Computed values

Calculations on Ni2Si (Fm-3m) with r2SCAN meta-GGA yield a formation energy of -0.4 eV/atom. In the lab, Ni2Si (Pnma) shows a formation enthalpy of -139 kJ/mol. Calculations on strontium sulfate (Cmcm) with r2SCAN+rVV10 yield a formation energy of -2.5 eV/atom. Experimentally, SrSO4 (celestite, Pnma) has a formation enthalpy of -1453.2 kJ/mol (298 K). Calculations on barium calcium tungstate (I4/m) with r2SCAN+rVV10 yield a formation energy of -3.1 eV/atom. Calculations on RbKCl2F2 (I4mm) with r2SCAN meta-GGA yield a formation energy of -2.0 eV/atom. With r2SCAN meta-GGA, we obtain for LiScAs2O7 (C2) a formation energy of -2.1 eV/atom. With r2SCAN+rVV10, we obtain for INaO6Pb2 (P2_1/c) a formation energy of -1.1 eV/atom. Calculations on Au5Cd (F-43m) with PET-OMat-S (machine-learned potential) yield a formation energy of 0.0 eV/atom. With PET-OMAD-S (machine-learned potential), we obtain for Nowotny–Juza lithium zinc phosphide a formation energy of -0.6 eV/atom.